DFT results

According to DFT-r2SCAN, Ag3MgF7 (C2/m) has a Weiss temperature θ_W of -55 K.
According to r2SCAN+U+rVV10, MnSn₂O₂Br₂ (C2/m) has a Weiss temperature θ_W of -29 K.
At the r2SCAN+U level, K₂NaNiF₆ (I4/mmm) shows a Weiss temperature θ_W of 1.2 K.
At the r2SCAN+U level, CuZnGe₂O₆ (C2/c) shows a Weiss temperature θ_W of -5.0 K.
According to DFT-r2SCAN, LiGdO₂ (Pnma) has a Weiss temperature θ_W of -19 K. Experiment gives LiGdO2 (phase not stated) a Curie-Weiss temperature of -5 K.
At the r2SCAN+rVV10 level, KCdRuCl₆ (P312) shows a Weiss temperature θ_W of -10 K.
According to DFT-r2SCAN, Sr₂BiFeO₆ (Fm3̄m) has a Weiss temperature θ_W of -637 K.
According to r2SCAN+U+rVV10, NiZrBr₆ (P3̄1m) has a Weiss temperature θ_W of -5.2 K.
According to r2SCAN+U, EuMnOSe (Cmc2₁) has a Weiss temperature θ_W of -164 K.
At the DFT-r2SCAN level, SrCo₂GeAs (I4mm) (remark: The state that began with all its spins parallel has moments of quite other sizes, and lies 7.8 meV per spin above this order in r2SCAN, which is far less than in the model. So its spins don't follow the model, and none of these values can be relied on) shows a Weiss temperature θ_W of -270 K.
At the r2SCAN+U level, Li₄FeIrO₆ (C2) (remark: Some of its fitted couplings may be false, so none of these values can be relied on) shows a Weiss temperature θ_W of -72 K.
According to r2SCAN+U, KV(HPO₃)₂ (Cmc2₁) has a Weiss temperature θ_W of -2.7 K.